{"formula": "BaCuSF", "sg": "P4/nmm", "xc": "HSE06, with r2SCAN's spin-orbit correction", "theoretical photodiode band gap [eV]": 2.81}